Computed values

diamond-cubic Ge (Fd-3m), holes by r2SCAN + SOC (remark: The undoped crystal's own electrons and holes change the coefficient by 10 μV/K or more up to 10¹⁹ per cm³ at 600 K and up to 10¹⁹ at 900 K, and the second set's often at heavier doping and lower temperature too. Those values, of which some even have their sign reversed, hang on the gap, and on giving electrons and holes the same relaxation time. r2SCAN usually makes a gap too narrow. HSE06 gives these bands a gap of 0.69 eV) -> maximum S²σ/τ at room temperature for abs(S) ≥ 100 μV/K 5.5 ×10¹⁰ W/(m K² s), maximum S²σ/τ at 600 K for abs(S) ≥ 100 μV/K 26 ×10¹⁰ W/(m K² s)
Sr4SnTe5 (I4/mmm), electrons by HSE06 + SOC -> maximum PF/τ at room temperature 13 ×10¹⁰ W/(m K² s), maximum PF/τ at 600 K 37 ×10¹⁰ W/(m K² s), maximum PF/τ at 900 K 66 ×10¹⁰ W/(m K² s)
B2CS (I-42d), holes by r2SCAN + SOC -> maximum S²σ/τ at 600 K for abs(S) ≥ 100 μV/K 27 ×10¹⁰ W/(m K² s)
Cd4SiS6 (Cc), electrons by HSE06 + SOC -> maximum PF/τ at room temperature 1.9 ×10¹⁰ W/(m K² s), maximum PF/τ at 600 K 5.2 ×10¹⁰ W/(m K² s), maximum PF/τ at 900 K 9.6 ×10¹⁰ W/(m K² s)
Ca<sub>2</sub>PdF<sub>6</sub> (calcium palladium fluoride) (Cmce, No. 64), n-type carriers by HSE06 + SOC (remark: The electrons are so heavy that they may hop rather than move in bands, which the calculation assumes) -> maximum PF/τ at 600 K 1.6 ×10¹⁰ W/(m K² s), maximum PF/τ at 900 K 1.1 ×10¹⁰ W/(m K² s)
B<sub>9</sub>MgN (R-3m, No. 166), free holes by HSE06 + SOC -> maximum PF/τ at room temperature 14 ×10¹⁰ W/(m K² s), maximum PF/τ at 600 K 40 ×10¹⁰ W/(m K² s), maximum PF/τ at 900 K 64 ×10¹⁰ W/(m K² s)
SnAgLa₃S₇ (P6₃), negative charge carriers (e⁻) by r2SCAN + SOC -> maximum PF/τ at room temperature 18 ×10¹⁰ W/(m K² s), maximum PF/τ at 600 K 23 ×10¹⁰ W/(m K² s), maximum PF/τ at 900 K 24 ×10¹⁰ W/(m K² s)
ordered Mg<sub>0.5</sub>Cd<sub>0.5</sub>Te (P3m1, No. 156), n-type carriers by r2SCAN + SOC -> maximum S²σ/τ at 900 K for abs(S) ≥ 100 μV/K 7.5 ×10¹⁰ W/(m K² s)
Cd<sub>4</sub>OS<sub>3</sub> (Pmn2<sub>1</sub>, No. 31), n-type carriers by HSE06 + SOC -> maximum PF/τ at room temperature 1.6 ×10¹⁰ W/(m K² s), maximum PF/τ at 600 K 4.5 ×10¹⁰ W/(m K² s), maximum PF/τ at 900 K 8.1 ×10¹⁰ W/(m K² s)
ZnBeTe<sub>2</sub> (zinc beryllium telluride) (P-4m2, No. 115), n-type carriers by r2SCAN + SOC -> maximum S²σ/τ at room temperature for abs(S) ≥ 100 μV/K 2.2 ×10¹⁰ W/(m K² s), maximum S²σ/τ at 600 K for abs(S) ≥ 100 μV/K 41 ×10¹⁰ W/(m K² s)
BaAg<sub>2</sub>TiS<sub>4</sub> (barium silver titanium sulfide) (I222, No. 23), free holes by r2SCAN + SOC (remark: The undoped crystal's own electrons and holes change the coefficient by 10 μV/K or more up to 10¹⁸ per cm³ at 600 K and up to 10¹⁹ at 900 K, and the second set's often at heavier doping and lower temperature too. Those values hang on the gap, and on giving electrons and holes the same relaxation time. r2SCAN usually makes a gap too narrow. HSE06 gives these bands a gap of 1.25 eV) -> maximum PF/τ at room temperature 2.6 ×10¹⁰ W/(m K² s), maximum PF/τ at 600 K 6.9 ×10¹⁰ W/(m K² s), maximum PF/τ at 900 K 12 ×10¹⁰ W/(m K² s)
LaRhC<sub>2</sub> (lanthanum rhodium carbide) (P4<sub>1</sub>, No. 76), free holes by r2SCAN + SOC (remark: The undoped crystal's own electrons and holes change the coefficient by 10 μV/K or more up to 10²⁰ per cm³ at 300 K, up to 10²⁰ at 600 K and up to 10²¹ at 900 K, and the second set's often at heavier doping and lower temperature too. Those values hang on the gap, and on giving electrons and holes the same relaxation time. r2SCAN can close a real gap. HSE06 gives these bands a gap of 0.19 eV) -> maximum S²σ/τ at 600 K for abs(S) ≥ 100 μV/K 19 ×10¹⁰ W/(m K² s)
CaF<sub>4</sub>La<sub>2</sub>S<sub>2</sub> (I4/mmm, No. 139), free holes by HSE06 + SOC -> maximum PF/τ at 600 K 20 ×10¹⁰ W/(m K² s), maximum PF/τ at 900 K 44 ×10¹⁰ W/(m K² s)
Ba2TeSe (R-3m), electrons by HSE06 + SOC -> maximum PF/τ at room temperature 10 ×10¹⁰ W/(m K² s), maximum PF/τ at 600 K 28 ×10¹⁰ W/(m K² s), maximum PF/τ at 900 K 51 ×10¹⁰ W/(m K² s)
ordered Ge<sub>0.4375</sub>Si<sub>0.5625</sub> (Pm, No. 6), free holes by r2SCAN + SOC (remark: The undoped crystal's own electrons and holes change the coefficient by 10 μV/K or more up to 10¹⁸ per cm³ at 600 K and up to 10¹⁹ at 900 K, and the second set's often at heavier doping and lower temperature too. Those values hang on the gap, and on giving electrons and holes the same relaxation time. r2SCAN usually makes a gap too narrow. HSE06 gives these bands a gap of 0.95 eV) -> maximum S²σ/τ at room temperature for abs(S) ≥ 100 μV/K 8.1 ×10¹⁰ W/(m K² s)
Ag<sub>2</sub>HgI<sub>2</sub>S (Cmc2<sub>1</sub>, No. 36), n-type carriers by r2SCAN + SOC -> maximum PF/τ at room temperature 2.1 ×10¹⁰ W/(m K² s), maximum PF/τ at 600 K 5.7 ×10¹⁰ W/(m K² s), maximum PF/τ at 900 K 9.9 ×10¹⁰ W/(m K² s)
FO<sub>3</sub>TiY (C2/m, No. 12), n-type carriers by r2SCAN + SOC (remark: The electrons are so heavy that they may hop rather than move in bands, which the calculation assumes) -> maximum PF/τ at room temperature 11 ×10¹⁰ W/(m K² s), maximum PF/τ at 600 K 15 ×10¹⁰ W/(m K² s), maximum PF/τ at 900 K 17 ×10¹⁰ W/(m K² s)
AgInO<sub>5</sub>Se (C2/c, No. 15), n-type carriers by r2SCAN + SOC -> maximum PF/τ at room temperature 2.4 ×10¹⁰ W/(m K² s), maximum PF/τ at 600 K 6.8 ×10¹⁰ W/(m K² s), maximum PF/τ at 900 K 12 ×10¹⁰ W/(m K² s)
stannite CdCu<sub>2</sub>S<sub>4</sub>Sn (I-42m, No. 121), free holes by r2SCAN + SOC (remark: The undoped crystal's own electrons and holes change the coefficient by 10 μV/K or more up to 10¹⁸ per cm³ at 300 K, up to 10¹⁹ at 600 K and up to 10²⁰ at 900 K, and the second set's often at heavier doping and lower temperature too. Those values, of which some even have their sign reversed, hang on the gap, and on giving electrons and holes the same relaxation time. r2SCAN usually makes a gap too narrow. HSE06 gives these bands a gap of 1.07 eV) -> maximum PF/τ at room temperature 16 ×10¹⁰ W/(m K² s), maximum PF/τ at 600 K 44 ×10¹⁰ W/(m K² s), maximum PF/τ at 900 K 69 ×10¹⁰ W/(m K² s)
Cd(CH4N2S)2(SCN)2 (P-1), holes by r2SCAN + SOC (remark: The holes are so heavy that they may hop rather than move in bands, which the calculation assumes) -> maximum PF/τ at 600 K 14 ×10¹⁰ W/(m K² s)
microcline AlKO<sub>8</sub>Si<sub>3</sub>, free holes by HSE06 + SOC (remark: The holes are so heavy that they may hop rather than move in bands, which the calculation assumes) -> maximum PF/τ at room temperature 7.8 ×10¹⁰ W/(m K² s), maximum PF/τ at 600 K 8.0 ×10¹⁰ W/(m K² s), maximum PF/τ at 900 K 7.8 ×10¹⁰ W/(m K² s)
HgZn2S3 (Fdd2), electrons by HSE06 + SOC -> maximum PF/τ at room temperature 1.7 ×10¹⁰ W/(m K² s), maximum PF/τ at 600 K 4.5 ×10¹⁰ W/(m K² s), maximum PF/τ at 900 K 8.1 ×10¹⁰ W/(m K² s)
BrDyS (Pmmn, No. 59), free holes by r2SCAN + SOC -> maximum PF/τ at room temperature 6.8 ×10¹⁰ W/(m K² s), maximum PF/τ at 600 K 16 ×10¹⁰ W/(m K² s), maximum PF/τ at 900 K 30 ×10¹⁰ W/(m K² s)
intermetallic ErCuPb (P6<sub>3</sub>mc, No. 186), free holes by HSE06 hybrid DFT -> maximum PF/τ at room temperature 0.0072 ×10¹⁰ W/(m K² s), maximum PF/τ at 600 K 0.013 ×10¹⁰ W/(m K² s), maximum PF/τ at 900 K 0.052 ×10¹⁰ W/(m K² s)
CaSn<sub>2</sub>Se<sub>3</sub> (calcium tin selenide) (Immm, No. 71), free holes by r2SCAN + SOC (remark: The undoped crystal's own electrons and holes change the coefficient by 10 μV/K or more up to 10¹⁹ per cm³ at 900 K, and the second set's often at heavier doping and lower temperature too. Those values hang on the gap, and on giving electrons and holes the same relaxation time. r2SCAN usually makes a gap too narrow. HSE06 gives these bands a gap of 0.72 eV) -> maximum S²σ/τ at room temperature for abs(S) ≥ 100 μV/K 3.9 ×10¹⁰ W/(m K² s), maximum S²σ/τ at 600 K for abs(S) ≥ 100 μV/K 37 ×10¹⁰ W/(m K² s)
C40 Si<sub>2</sub>W, free holes by r2SCAN + SOC (remark: The undoped crystal's own electrons and holes change the coefficient by 10 μV/K or more up to 10¹⁹ per cm³ at 300 K, up to 10²⁰ at 600 K and up to 10²⁰ at 900 K, and the second set's often at heavier doping and lower temperature too. Those values, of which some even have their sign reversed, hang on the gap, and on giving electrons and holes the same relaxation time. HSE06 gives these bands a gap of 0.41 eV) -> maximum PF/τ at room temperature 9.7 ×10¹⁰ W/(m K² s), maximum PF/τ at 600 K 35 ×10¹⁰ W/(m K² s), maximum PF/τ at 900 K 64 ×10¹⁰ W/(m K² s)
half-Heusler PdSnTi (F-43m, No. 216), free holes by r2SCAN + SOC (remark: The undoped crystal's own electrons and holes change the coefficient by 10 μV/K or more up to 10¹⁹ per cm³ at 600 K and up to 10²⁰ at 900 K, and the second set's often at heavier doping and lower temperature too. Those values, of which some even have their sign reversed, hang on the gap, and on giving electrons and holes the same relaxation time. HSE06 gives these bands a gap of 0.71 eV) -> maximum PF/τ at room temperature 16 ×10¹⁰ W/(m K² s), maximum PF/τ at 600 K 48 ×10¹⁰ W/(m K² s), maximum PF/τ at 900 K 79 ×10¹⁰ W/(m K² s)
CeHf<sub>3</sub>O<sub>8</sub> (cerium hafnium oxide) (P1, No. 1), n-type carriers by HSE06 + SOC (remark: The electrons are so heavy that they may hop rather than move in bands, which the calculation assumes) -> maximum PF/τ at room temperature 1.3 ×10¹⁰ W/(m K² s), maximum PF/τ at 600 K 0.91 ×10¹⁰ W/(m K² s), maximum PF/τ at 900 K 0.68 ×10¹⁰ W/(m K² s)
Ag2CuAsSe4 (I-4), electrons by r2SCAN + SOC (remark: The undoped crystal's own electrons and holes change the coefficient by 10 μV/K or more up to 10¹⁹ per cm³ at 300 K, up to 10²⁰ at 600 K and up to 10²⁰ at 900 K, and the second set's often at heavier doping and lower temperature too. Those values hang on the gap, and on giving electrons and holes the same relaxation time. r2SCAN can close a real gap. HSE06 gives these bands a gap of 0.41 eV) -> maximum S²σ/τ at room temperature for abs(S) ≥ 100 μV/K 4.9 ×10¹⁰ W/(m K² s)
V<sub>2</sub>O<sub>5</sub> (vanadium oxide) (Fdd2, No. 43), n-type carriers by HSE06 + SOC -> maximum PF/τ at room temperature 15 ×10¹⁰ W/(m K² s), maximum PF/τ at 600 K 22 ×10¹⁰ W/(m K² s), maximum PF/τ at 900 K 25 ×10¹⁰ W/(m K² s)
Rh3InSnSe2 (R-3m), electrons by HSE06 + SOC -> maximum PF/τ at room temperature 6.7 ×10¹⁰ W/(m K² s), maximum PF/τ at 600 K 20 ×10¹⁰ W/(m K² s), maximum PF/τ at 900 K 24 ×10¹⁰ W/(m K² s)
Ba<sub>4</sub>Zr<sub>3</sub>O<sub>10</sub> (barium zirconium oxide) (I4/mmm, No. 139), free holes by HSE06 + SOC -> maximum PF/τ at room temperature 18 ×10¹⁰ W/(m K² s), maximum PF/τ at 600 K 30 ×10¹⁰ W/(m K² s), maximum PF/τ at 900 K 38 ×10¹⁰ W/(m K² s)